First-principles data

orthorhombic ordered Hg₀.₂₅Zn₀.₇₅Te (Pmn2₁)
functional: a photovoltaic cell's simulation (drift-diffusion, with HSE06's gap and AMSET on r2SCAN's bands)
η_cell under lamp irradiation: 16.7 %
J–V curve fill factor under lamp irradiation: 70 %
short-circuit current per unit incident power under lamp illumination: 466 mA/W
V_oc under lamp light: 0.51 V